DFT results

Compound	Symmetry	Theory	Result
InAuSb2	R3m	DFT-PBE	unit cell volume (hexagonal axes) 397.2 Å³; number of formula units Z 3
ZrAuGa	F-43m	r2SCAN-L	unit cell volume (Z = 4) 247.8 Å³; volume per atom 20.65 Å³